Calculated properties

compound  space group  case  theory  remark  result
orthorhombic BSiGeAs  I2_12_12_1  1/1 superlattice  DFT (r2SCAN)  doubtful: the gap is so narrow that the bands may be inverted  mh* (harmonic average over directions) 0.215 m0
InAlGa2Sb4  Amm2  -  TASK  -  mh* (harmonic average over directions) 0.116 m0
tetragonal Ba2OTe  P4/nmm  -3% (001) biaxial strain  DFT (r2SCAN)  -  mh* (harmonic average over directions) 0.495 m0; median of the optical transition energies 6.014 eV; strain energy per atom 21.19 meV per atom; mean in-plane stress (negative in compression) -3.563 GPa
Pb3ZnSTe3  Amm2  -  DFT (r2SCAN)  doubtful  mh* (harmonic average over directions) 0.640 m0
tetragonal strontium copper oxide (SrCu2O2)  I4_1/amd  -  optB88-vdW  -  mh* (harmonic average over directions) 0.696 m0
triclinic C10H8N2S  P-1  under an applied pressure of 1.5 GPa  r²SCAN+D3(BJ)-ATM  -  mh* (harmonic average over directions) 2.874 m0
InAsO4  I41/amd  -  r²SCAN+rVV10  -  mh* (harmonic average over directions) 3.133 m0
Zn2ScPN4  I-4  -  DFT (PBEsol)  -  mh* (harmonic average over directions) 1.381 m0; VRH shear modulus G 70.54 GPa; Young's modulus (Voigt–Reuss–Hill average) 186.6 GPa; C11 228.7 GPa; C12 137.9 GPa
CsAlC2O6  R-3  -  mTASK  doubtful  mh* (harmonic average over directions) 5.233 m0
tetragonal PbBaF2Br2  P4mm  -  revTPSS  doubtful  mh* (harmonic average over directions) 1.887 m0
Sr2YAgF8  I4/mmm  -  MS0  doubtful  mh* (harmonic average over directions) 7.559 m0
AuCdAlTe3  Cm  -  HISS  doubtful  mh* (harmonic average over directions) 0.226 m0